strontium palladium phosphide Sr2Pd12P7 (space group P-3, no. 147) by r²SCAN → density 8.22 g/cm³, energy above competing phases 24 meV/atom, cohesive energy 4.33 eV/atom, states at Fermi level 0.54 per eV per atom
iron cobalt nickel boride FeCoNi6B4 (space group Amm2, no. 38) by PBEsol → density 8.316 g/cm³, mean distance to the nearest neighbour 2.101 Å, lattice constant a 4.182 Å, lattice constant b 6.985 Å, lattice constant c 6.974 Å, mean distance from Co to its 15 nearest neighbours 2.439 Å
Ti2HfMoC4 (space group P2/m) by r²SCAN → density 8.107 g/cm³, mean distance to the nearest neighbour 2.181 Å, lattice constant a 5.390 Å, lattice constant b 3.116 Å, lattice constant c 5.402 Å, β of the conventional cell 109.2 °
SrAl2O(BO3)2 (space group R32, no. 155) by r²SCAN → density 2.73 g/cm³
intermetallic SmMn4Al8 (space group I4/mmm, no. 139) by r²SCAN → density 4.77 g/cm³, energy above competing phases 0 meV/atom, states at Fermi level 0.31 per eV per atom
beryllium mercury phosphide Be2HgP2 (space group P-3m1, no. 164) by r²SCAN+rVV10 → density 6.07 g/cm³, energy above competing phases 252 meV/atom, cohesive energy 3.15 eV/atom, states at Fermi level 0.20 per eV per atom
Y2CICl (space group P3m1, no. 156) by rev-vdW-DF2 → density 4.84 g/cm³, energy above competing phases 25 meV/atom
copper cadmium tin sulfide Cu2CdSn3S8 (space group R-3m, no. 166) by r²SCAN → density 4.61 g/cm³, energy above competing phases -6 meV/atom, cohesive energy 3.52 eV/atom